Simulation summary

## Dy<sub>3</sub>Er<sub>3</sub>Pb<sub>2</sub>B<sub>2</sub> (Amm2, No. 38)
DFT (r2SCAN) results
remark: 4f moments left out
total magnetic moment per atom: 0.14 μB per atom

## KTi2Cl7 (P21/m, monoclinic)
r2SCAN+U+rVV10 results
total magnetic moment per atom: 0.00 μB per atom

## Ba<sub>6</sub>Ag<sub>5</sub> (C2/m, No. 12)
DFT (r2SCAN) results
total magnetic moment per atom: 0.00 μB per atom

## La2FeVO6 (C2/m)
r2SCAN+U results
total magnetic moment per atom: 0.30 μB per atom

## CsVI<sub>3</sub> (P6<sub>3</sub>/mmc, No. 194)
r2SCAN+U+rVV10 results
total magnetic moment per atom: 0.00 μB per atom

## NbRuCoAl (Pmmm)
DFT (LDA) results
total magnetic moment per atom: 0.09 μB per atom

## Hf<sub>4</sub>CoGe (P4/mcc, No. 124)
DFT (r2SCAN) results
total magnetic moment per atom: 0.01 μB per atom

## Hf<sub>2</sub>Pt<sub>2</sub>Co<sub>2</sub>ZnGa (P-4m2, No. 115), under 6 GPa
DFT (r2SCAN) results
remark: doubtful: it relaxed to a cell whose proportions differ from the given one's by over 8%
total magnetic moment per atom: 0.38 μB per atom